Simulation summary

B<sub>2</sub>CrF<sub>8</sub>(10-1) (C2/c), F termination above F and B, from the bulk band edges by HSE06 → surface ionisation energy 8.13 eV
Ba<sub>2</sub>O<sub>8</sub>Ti<sub>3</sub>(110) (C2/m), O termination above O and BaTi, from the bulk band edges by r2SCAN → surface ionisation energy 5.06 eV
C2H10CdCl4N2 (P21/c), (010) surface, ending in HCl over H, from the bulk band edges by HSE06 → surface ionisation energy 7.54 eV
Pb<sub>4</sub>SSe<sub>4</sub>Sn(110) (C2/m), 8.1 Å thin film by MS-PBEl → surface ionisation energy 4.62 eV
Tl2CO3 (C2/m), (201) surface, ending in Tl over O, from the bulk band edges by HSE06 → surface ionisation energy 5.91 eV
ErNaSe<sub>2</sub>(10-11) (R-3m), a half layer of Na termination above Se, from the bulk band edges by HSE06 (remark: 4f levels left out) → surface ionisation energy 5.47 eV
AgAl<sub>2</sub>CuO<sub>4</sub>(10-10) (P-6m2), CuO<sub>2</sub> termination above 2 Al, from the bulk band edges by HSE06 → surface ionisation energy 5.79 eV
NiGaCr4S8 (F-43m), (110) surface, ending in S (out of CrS2) over CrS (out of CrS2), NiGaCr2S4 and CrS2, from the bulk band edges by r2SCAN → surface ionisation energy 5.66 eV
Be<sub>2</sub>GeN<sub>4</sub>Si(102) (I-4), Be2GeN4Si termination above Be2GeN4Si, from the bulk band edges by r2SCAN → surface ionisation energy 6.83 eV
ordered Cd<sub>0.25</sub>Zn<sub>0.75</sub>Se(210) (P-43m), Cd (out of CdZn) termination above Se, a half layer of Zn and Se, from the bulk band edges by r2SCAN → surface ionisation energy 5.43 eV
C<sub>6</sub>H<sub>8</sub>ClCuN<sub>2</sub>(20-1) (C2/c), a half layer of H termination above NH, C, C, C, H, CuC, 2 H, HCl, CH, C, N, N, C, CH, HCl, 2 H, CuC, H, C, C, C, NH, 4 H and NH, from the bulk band edges by HSE06 → surface ionisation energy 5.89 eV
Cd<sub>2</sub>MgS<sub>3</sub>(110) (Cmc2<sub>1</sub>), MgCdS<sub>2</sub> termination above MgCdS<sub>2</sub>, from the bulk band edges by HSE06 → surface ionisation energy 6.89 eV
Ag2SO3 (P21/c), (010) surface, ending in Ag over Ag and O, from the bulk band edges by HSE06 → surface ionisation energy 5.75 eV
AsCaZn(010) (C2/m), 4.2 Å thin film by r2SCAN → surface ionisation energy 3.14 eV
Ba<sub>2</sub>Cr<sub>2</sub>CsF<sub>11</sub>(001) (I4/mmm), a half layer of CsF termination above Cr, from the bulk band edges by r2SCAN+U → surface ionisation energy 5.98 eV
CuMnVO4 (Cmcm), (100) surface, ending in half a plane of O over CuMnVO2, 2 O and CuMnVO2, from the bulk band edges by HSE06 → surface ionisation energy 6.13 eV
CuI, neutral I vacancy in a sheet, periodic cell with 36 atoms by r2SCAN+D3(BJ)-ATM → ionisation energy 5.08 eV
O<sub>8</sub>TaTi<sub>3</sub>(111) (P2), O termination above O and O, from the bulk band edges by r2SCAN → surface ionisation energy 4.53 eV
sulvanite Cu<sub>3</sub>S<sub>4</sub>V(110), a half layer of Cu termination above S, from the bulk band edges by r2SCAN → surface ionisation energy 4.72 eV
ordered Mg<sub>0.75</sub>Zn<sub>0.25</sub>O(01-18) (R-3m), Mg<sub>3</sub>ZnO<sub>4</sub> termination above Mg<sub>3</sub>ZnO<sub>4</sub>, from the bulk band edges by r2SCAN → surface ionisation energy 5.26 eV
CsSmTe<sub>3</sub>Zn(010) (Cmcm) by r2SCAN+rVV10 (remark: 4f levels left out) → surface ionisation energy 3.01 eV
Cs<sub>2</sub>GeO<sub>3</sub>(11-1) (C2/m) by r2SCAN → surface ionisation energy 4.14 eV
ordered MgTe<sub>0.75</sub>Se<sub>0.25</sub>(001) (P-4m2), a half layer of Mg termination above Te, Mg and Se, from the bulk band edges by HSE06 → surface ionisation energy 7.33 eV
Bi<sub>2</sub>SSe<sub>2</sub>(001) (Pnma), 5.8 Å thin film by HISS → surface ionisation energy 5.82 eV
ZnPbF6 (R-3), (11-20) surface, 13.1 Å film by PBEsol → surface ionisation energy 9.25 eV
AgScO2 (R-3m), (10-17) surface by r2SCAN → surface ionisation energy 4.94 eV
calcite-type BO<sub>3</sub>Sc(10-17) (R-3c), a half layer of ScO<sub>2</sub> termination above BO, from the bulk band edges by HSE06 → surface ionisation energy 8.29 eV
NaAlF4 (Cmcm), (010) surface, ending in Na over 2 F, from the bulk band edges by r2SCAN → surface ionisation energy 8.39 eV
Br<sub>4</sub>Os(011) (Pbca), Br termination above Br, OsBr<sub>3</sub> and OsBr<sub>3</sub>, from the bulk band edges by HSE06 → surface ionisation energy 6.70 eV
zircon-type YAsO4 (I41/amd), (100) surface by r2SCAN → surface ionisation energy 7.78 eV
Ba<sub>3</sub>N<sub>2</sub>O<sub>12</sub>Si<sub>6</sub>(0001) (P-3), a half layer of Ba termination above Ba and 3 O, from the bulk band edges by r2SCAN → surface ionisation energy 4.48 eV
AgAuF<sub>6</sub>Pd(101) (P4<sub>2</sub>nm), AuF termination above F, from the bulk band edges by r2SCAN → surface ionisation energy 6.88 eV